| Compound | Space group | System | Method | Remark | Highest power factor over relaxation time (300 K) [×10¹⁰ W/(m K² s)] | Highest power factor over relaxation time (600 K) [×10¹⁰ W/(m K² s)] | Highest power factor over relaxation time (900 K) [×10¹⁰ W/(m K² s)] |
|---|---|---|---|---|---|---|---|
| copper diphosphide (CuP$_2$) | P2$_1$/c | conduction electrons | r2SCAN with spin–orbit coupling | The undoped crystal's own electrons and holes change the coefficient by 10 μV/K or more up to 10¹⁸ per cm³ at 900 K, and the second set's often at heavier doping and lower temperature too. Those values hang on the gap, and on giving electrons and holes the same relaxation time. r2SCAN usually makes a gap too narrow. HSE06 gives these bands a gap of 1.52 eV | 9.5 | 35 | 70 |
| RBBF (RbBe$_2$(BO$_3$)F$_2$) | R32 | conduction electrons | r2SCAN with spin–orbit coupling | - | 3.1 | 8.7 | 16 |